| Compound | Space group | Method | Result |
|---|---|---|---|
| sodium protactinium plutonium telluride Na2PaPuTe4 | P2/m | r2SCAN+rVV10 | Bader partial charge averaged over Na sites 0.85 e; Bader partial charge averaged over Pa sites 1.84 e; Bader partial charge averaged over Pu sites 1.49 e; Bader partial charge averaged over Te sites -1.26 e |
| calcium lanthanum nitride CaLaN | P3m1 | r2SCAN+rVV10 | Bader partial charge averaged over N sites -1.86 e |
| Y3ZnAl2 | P4/mmm | r2SCAN | Bader partial charge averaged over Y sites 1.39 e; Bader partial charge averaged over Zn sites -1.35 e; Bader partial charge averaged over Al sites -1.42 e |
| C5H5NO3S | P21/c | r2SCAN+rVV10 | Bader partial charge averaged over C sites 0.19 e; Bader partial charge averaged over H sites 0.23 e; Bader partial charge averaged over O sites -1.40 e; Bader partial charge averaged over N sites -1.37 e; Bader partial charge averaged over S sites 3.46 e |
| vanadium gallium aluminum nitride V4GaAlN2 | P-6m2 | r2SCAN | Bader partial charge averaged over V sites 1.05 e; Bader partial charge averaged over Ga sites -0.65 e; Bader partial charge averaged over Al sites -0.15 e; Bader partial charge averaged over N sites -1.70 e |
| intermetallic TaFe4Ni15 | P4/mmm | r2SCAN | Bader partial charge averaged over Ta sites 1.35 e; Bader partial charge averaged over Fe sites 0.53 e; Bader partial charge averaged over Ni sites -0.23 e |
| intermetallic Ti4Rh3Pd2 | C2/m | r2SCAN | Bader partial charge averaged over Ti sites 1.43 e; Bader partial charge averaged over Rh sites -1.23 e; Bader partial charge averaged over Pd sites -1.02 e |
| intermetallic HfTa2Mo | Immm | r2SCAN | Bader partial charge averaged over Hf sites 1.08 e; Bader partial charge averaged over Ta sites -0.06 e; Bader partial charge averaged over Mo sites -0.96 e |
| intermetallic SmCuIn | P-62m | r2SCAN | Bader partial charge averaged over Sm sites 1.41 e; Bader partial charge averaged over Cu sites -0.94 e; Bader partial charge averaged over In sites -0.47 e |
| NiIr3 | I4/mmm | r2SCAN | Bader partial charge averaged over Ni sites 0.40 e; Bader partial charge averaged over Ir sites -0.13 e |
| Y3Ni4Sn4 | Immm | r2SCAN | Bader partial charge averaged over Y sites 1.71 e; Bader partial charge averaged over Ni sites -0.68 e; Bader partial charge averaged over Sn sites -0.60 e |
| intermetallic Mn2FeRh | I-4m2 | r2SCAN | Bader partial charge averaged over Mn sites 0.47 e; Bader partial charge averaged over Fe sites 0.18 e; Bader partial charge averaged over Rh sites -1.12 e |
| LuNiC2 | Amm2 | r2SCAN | Bader partial charge averaged over Lu sites 1.85 e; Bader partial charge averaged over Ni sites 0.12 e; Bader partial charge averaged over C sites -0.98 e |
| intermetallic Ca7Al10 | R-3m | r2SCAN | Bader partial charge averaged over Ca sites 1.27 e; Bader partial charge averaged over Al sites -0.89 e |
| scandium indium nitride Sc2InN | R-3m | r2SCAN | Bader partial charge averaged over Sc sites 1.59 e; Bader partial charge averaged over In sites -1.16 e; Bader partial charge averaged over N sites -2.02 e |
| intermetallic Ca2MgPd3Al4 | P-4m2 | r2SCAN | Bader partial charge averaged over Ca sites 1.39 e; Bader partial charge averaged over Mg sites 1.46 e; Bader partial charge averaged over Pd sites -2.53 e; Bader partial charge averaged over Al sites 0.84 e |
| ordered Hf0.25Zr0.75Rh | P4/mmm | r2SCAN | Bader partial charge averaged over Hf sites 1.63 e; Bader partial charge averaged over Zr sites 1.56 e; Bader partial charge averaged over Rh sites -1.58 e |
| intermetallic Ca6Ag5Bi | Immm | r2SCAN | Bader partial charge averaged over Ca sites 1.35 e; Bader partial charge averaged over Ag sites -1.28 e; Bader partial charge averaged over Bi sites -1.69 e |
| Sn3As2S6 | P-3 | r2SCAN+rVV10 | Bader partial charge averaged over Sn sites 1.12 e; Bader partial charge averaged over As sites 0.79 e; Bader partial charge averaged over S sites -0.82 e |
| intermetallic Mn5FeRh6 | Immm | r2SCAN | Bader partial charge averaged over Mn sites 0.82 e; Bader partial charge averaged over Fe sites 0.70 e; Bader partial charge averaged over Rh sites -0.80 e |
| CsBa2At5 | Immm | r2SCAN+rVV10 | Bader partial charge averaged over Cs sites 0.84 e; Bader partial charge averaged over Ba sites 1.45 e; Bader partial charge averaged over At sites -0.75 e |
| Ba2Rh3O8 | C2/m | r2SCAN | Bader partial charge averaged over Ba sites 1.63 e; Bader partial charge averaged over Rh sites 1.58 e; Bader partial charge averaged over O sites -1.00 e |
| silver rhodium fluoride AgRhF6 | P21/c | r2SCAN | Bader partial charge averaged over Ag sites 1.25 e; Bader partial charge averaged over Rh sites 2.09 e; Bader partial charge averaged over F sites -0.56 e |
| lead manganese tungstate | Fm-3m | r2SCAN+U | Bader partial charge averaged over Pb sites 1.47 e; Bader partial charge averaged over Mn sites 1.58 e; Bader partial charge averaged over W sites 3.19 e; Bader partial charge averaged over O sites -1.28 e |